Within r2SCAN, Y₃Sb₅O₁₂ (space group I4̄3m) (for T = 300 K) is found to have a frequency below which phonons contribute 50% of κL of 40 cm-1.

Ba₂Gd(CO₃)₂F₃ (space group Pbcn) (for T = 600 K) was studied in r2SCAN, where its frequency below which phonons contribute 50% of κL equals 38 cm-1 and its frequency below which phonons contribute 90% of κL equals 100 cm-1.